Formula & Symmetry & Case & Method & Remark & Result \\
\hline
Cu$_{2}$Pd$_{5}$La$_{5}$ & No. 12 & - & r²SCAN & - & Cu-site V$_{zz}$ 6.94 ×10²¹ V/m²; electric field gradient asymmetry η at the copper nucleus 0.27; Cu quadrupolar coupling magnitude 36.9 MHz; highest Cu NQR frequency 18.7 MHz \\
ThHo$_{3}$Rb$_{3}$Te$_{8}$ & No. 166 & - & HSE & 4f levels left out & calculated lowest direct bandgap 1.90 eV \\
NbO in contact with InAlP$_{2}$(001) & - & - & r²SCAN & - & interface energy -0.16 J m-2 \\
Al$_{4}$InNAs$_{4}$ & No. 44 & - & SevenNet-0 (machine-learned potential) & - & lowest zone-centre optic mode frequency (negative when imaginary) 61.01 cm-1 \\
BiCuCa(10-10) surface & No. 194 & Cu (out of CuBi) termination above Bi (out of CuBi) and 2 Ca & r2SCAN+rVV10 & - & directionally averaged tensile surface stress -0.2 N/m \\
C$_{14}$H$_{4}$N$_{4}$F$_{6}$ & No. 2 & - & r2SCAN+rVV10 & - & effective mass of electrons 7.10 m_0 \\
Cs$_{6}$SF$_{4}$ & No. 63 & - & r2SCAN+rVV10 & - & hole mass along the a-axis 1.4 m_0 \\
Sr2AlGeRu2O10 & P2/c & - & r²SCAN & - & G-modulus 46 GPa; elastic modulus (E) 124 GPa \\
hexagonal Laves phase Ir$_{2}$Mg & - & Ir-193 Mossbauer data & r²SCAN & - & average Mössbauer isomer shift (IS) referenced to iridium metal 1.00 mm/s \\
potassium zinc telluride (K2ZnTe2) & Ibam, orthorhombic & - & r2SCAN+rVV10 & - & theoretical density 3.81 g/cm3; signed distance to the hull of all other phases (positive above) -51 meV atom⁻¹; cohesive energy 2.74 eV per atom \\
Pmmn Cu$_{3}$Sn(021)/Pnma Sb$_{2}$Se$_{3}$(100) & - & - & r2SCAN+rVV10 with HSE06 band edges & this method failed a lab check: a barrier's change between two metals on one substrate & Schottky barrier Φ$_{n}$ 0.50 eV; Schottky barrier Φ$_{p}$ 0.84 eV \\
RhScNiO$_{5}$ & No. 14 & - & r2SCAN+U & - & theoretical density 5.95 g/cm3; signed distance to the hull of all other phases (positive above) 60 meV atom⁻¹; density of states at the Fermi level 0.21 per eV per atom \\